Simulation summary

Within DFT (r2SCAN), monoclinic Al2Bi5O12 (C2/m, monoclinic) is found to have a modulus of rigidity (G) of 49.5 GPa, a Young modulus of 132 GPa, a Poisson's ratio σ of 0.33, a volumetric mass density of 8.57 g/cm3, a hydrostatic bulk modulus of 130 GPa and an A^U of 0.93.

rhodochrosite (CMnO3) (temperature: 600 K) was studied in r2SCAN+U, where its ω at 50% κph accumulation (100 nm grains) equals 103 cm⁻¹ and its ω at 90% κph accumulation (100 nm grains) equals 237 cm⁻¹.

tetragonal AsLa4Se7 (P-4m2, tetragonal) was studied in hybrid DFT (HSE06), where its density of electronic states g(E) within roughly 0.4 eV on either side of the Fermi level equals 0.137 states/eV per atom.

Within r2SCAN+rVV10, tetragonal OSe2SnY (P4/nmm, tetragonal) is found to have a magnitude of the O quadrupole coupling constant of 0.854 MHz and a highest-frequency O NQR line of 0.256 MHz.